monoclinic diiodine pentoxide (I2O5) in No. 14
functional: PET-OMAD-S (machine-learned potential)
unit cell volume: 408.8 Å³
number of formula units Z: 4

monoclinic Li5CaZn5Sn in No. 8
functional: AM05
unit cell volume (24 atoms): 399.2 Å³

LuSc5SiSe3S2 in Cm
functional: PET-OMat-S (machine-learned potential)
volume of the unit cell (Z = 2): 482.3 Å³

tetragonal Cs2AuScI6 in No. 123
functional: PET-OMat-S (machine-learned potential)
unit-cell volume: 449.1 Å³
number of formula units Z: 1
volume per atom: 44.91 Å³

Si4Ge3Sn in Amm2
functional: GFN1-xTB (tight binding)
conventional cell volume (16 atoms): 382.2 Å³
volume per atom: 23.89 Å³

monoclinic Cs4RbReO6 in No. 12
functional: r²SCAN
unit cell volume (Z = 2): 512.9 Å³
volume per atom: 21.37 Å³

Ni7Co in R-3m
functional: r²SCAN
unit cell volume (hexagonal axes): 255.7 Å³
number of formula units Z: 3

orthorhombic LaMn2SiN in No. 63
functional: MS1
unit cell volume (20 atoms): 313.9 Å³
volume per atom: 15.70 Å³

tetragonal CaIrSi3 in No. 107
functional: HSE12s
conventional cell volume: 171.5 Å³
number of formula units Z: 2

tetragonal PbCu16Cd8Si7Te32 in No. 111
functional: HSEsol
cell volume V: 1766 Å³
number of atoms in the cell: 64

ThTaN3 in Pmn21
functional: GGA-PBEsol
unit cell volume (20 atoms): 257.8 Å³

trigonal Ti3W3Al2C4 in No. 164
functional: GGA-PBE
conventional cell volume: 148.7 Å³
number of atoms in the cell: 12

HfCoNi4 in F-43m
functional: r²SCAN
conventional cell volume: 293.0 Å³
number of formula units Z: 4

alpha-LiAlO2 in R-3m
functional: MACE-MPA-0 (machine-learned potential)
volume of the conventional unit cell (hexagonal axes, Z = 3): 99.84 Å³

orthorhombic K2Cd3Te4 in No. 72
functional: r²SCAN
conventional cell volume: 1299 Å³
number of formula units Z: 4

orthorhombic BaZn2Si2O7 in No. 63
functional: r²SCAN
unit cell volume: 674.9 Å³
number of formula units Z: 4